DFT results

HfZr5Al3 (P63/mcm) was studied in r2SCAN, where its E above hull equals 25 meV atom⁻¹, its cohesive energy E_c equals 5.44 eV per atom, its D(E_F) equals 0.80 per eV per atom, its bare electronic specific heat coefficient γ equals 16.92 mJ/(mol K²), its ρ_calc equals 6.46 g cm⁻³ and its heat of formation with spin-orbit effects included equals -0.378 eV per atom.
BaSrPt2Sn4 (Amm2) was studied in r2SCAN, where its E above hull equals 20 meV atom⁻¹, its cohesive energy E_c equals 4.32 eV per atom, its D(E_F) equals 0.36 per eV per atom, its bare electronic specific heat coefficient γ equals 6.80 mJ/(mol K²), its ρ_calc equals 8.54 g cm⁻³ and its heat of formation with spin-orbit effects included equals -0.778 eV per atom.
Ba5PdAu2O (Cmc21) was studied in r2SCAN, where its E above hull equals 36 meV atom⁻¹, its cohesive energy E_c equals 3.74 eV per atom, its D(E_F) equals 0.43 per eV per atom, its bare electronic specific heat coefficient γ equals 9.09 mJ/(mol K²), its ρ_calc equals 6.38 g cm⁻³ and its heat of formation with spin-orbit effects included equals -1.075 eV per atom.
Ba2PdZn6Al (R-3m) was studied in r2SCAN, where its E above hull equals 75 meV atom⁻¹, its cohesive energy E_c equals 2.37 eV per atom, its D(E_F) equals 0.48 per eV per atom, its bare electronic specific heat coefficient γ equals 11.4 mJ/(mol K²) and its ρ_calc equals 5.91 g cm⁻³.
Pt2FeAl (Pmmn) was studied in r2SCAN, where its E above hull equals 41 meV atom⁻¹, its cohesive energy E_c equals 5.59 eV per atom, its D(E_F) equals 0.40 per eV per atom, its bare electronic specific heat coefficient γ equals 3.72 mJ/(mol K²), its ρ_calc equals 13.8 g cm⁻³ and its heat of formation with spin-orbit effects included equals -0.661 eV per atom.
Fe2VS4 (P-1) was studied in r2SCAN, where its E above hull equals 71 meV atom⁻¹, its cohesive energy E_c equals 4.42 eV per atom, its D(E_F) equals 0.44 per eV per atom, its bare electronic specific heat coefficient γ equals 7.28 mJ/(mol K²) and its ρ_calc equals 4.16 g cm⁻³.
CoRhSe4 (P21/c) was studied in r2SCAN, where its E above hull equals 7 meV atom⁻¹, its cohesive energy E_c equals 3.80 eV per atom, its D(E_F) equals 0.24 per eV per atom, its bare electronic specific heat coefficient γ equals 3.42 mJ/(mol K²) and its ρ_calc equals 7.39 g cm⁻³.
Within r2SCAN, SrCa3Au (P21/m) is found to have an E above hull of 50 meV atom⁻¹, a cohesive energy E_c of 2.65 eV per atom, a D(E_F) of 0.76 per eV per atom, a bare electronic specific heat coefficient γ of 9.00 mJ/(mol K²), a ρ_calc of 3.46 g cm⁻³ and a heat of formation with spin-orbit effects included of -0.362 eV per atom.
Within r2SCAN, Ni2ZnAl (P4/mmm) is found to have an E above hull of 0.0 meV atom⁻¹, a cohesive energy E_c of 4.06 eV per atom, a D(E_F) of 0.48 per eV per atom, a bare electronic specific heat coefficient γ of 4.48 mJ/(mol K²) and a ρ_calc of 7.47 g cm⁻³.
Cs4Pr6C2I13 (I41/amd) was studied in r2SCAN+rVV10, where its E above hull equals 18 meV atom⁻¹, its D(E_F) equals 0.09 per eV per atom, its bare electronic specific heat coefficient γ equals 5.2 mJ/(mol K²), its ρ_calc equals 4.96 g cm⁻³ and its net magnetic moment excluding 4f moments equals 0.98 μB per formula unit.
Ba2Au7Ge (P-4m2) was studied in r2SCAN, where its E above hull equals 69 meV atom⁻¹, its cohesive energy E_c equals 3.69 eV per atom, its D(E_F) equals 0.26 per eV per atom, its bare electronic specific heat coefficient γ equals 6.2 mJ/(mol K²), its ρ_calc equals 11.73 g cm⁻³ and its heat of formation with spin-orbit effects included equals -0.493 eV per atom.
La3RhSn3 (C2/m) was studied in r2SCAN, where its E above hull equals 33 meV atom⁻¹, its cohesive energy E_c equals 4.75 eV per atom, its D(E_F) equals 0.60 per eV per atom, its bare electronic specific heat coefficient γ equals 9.94 mJ/(mol K²), its ρ_calc equals 7.24 g cm⁻³ and its heat of formation with spin-orbit effects included equals -0.896 eV per atom.
Y6Rh5Pt (Cmmm) was studied in r2SCAN, where its E above hull equals 14 meV atom⁻¹, its cohesive energy E_c equals 5.74 eV per atom, its D(E_F) equals 0.48 per eV per atom, its bare electronic specific heat coefficient γ equals 13.4 mJ/(mol K²), its ρ_calc equals 8.55 g cm⁻³ and its heat of formation with spin-orbit effects included equals -0.932 eV per atom.
Within r2SCAN, Y2IrAl4Ge2 (I4/mmm) is found to have an E above hull of 0.0 meV atom⁻¹, a cohesive energy E_c of 5.02 eV per atom, a D(E_F) of 0.21 per eV per atom, a bare electronic specific heat coefficient γ of 4.41 mJ/(mol K²), a ρ_calc of 5.98 g cm⁻³ and a heat of formation with spin-orbit effects included of -0.855 eV per atom.
Within r2SCAN, phi-AgIn2 is found to have an E above hull of 19 meV atom⁻¹, a cohesive energy E_c of 2.60 eV per atom, a D(E_F) of 0.38 per eV per atom, a bare electronic specific heat coefficient γ of 2.67 mJ/(mol K²) and a ρ_calc of 8.33 g cm⁻³.
Within r2SCAN, Sc3Ni2Zn3 (P-62m) is found to have an E above hull of 45 meV atom⁻¹, a cohesive energy E_c of 3.64 eV per atom, a D(E_F) of 0.64 per eV per atom, a bare electronic specific heat coefficient γ of 12.16 mJ/(mol K²) and a ρ_calc of 5.65 g cm⁻³.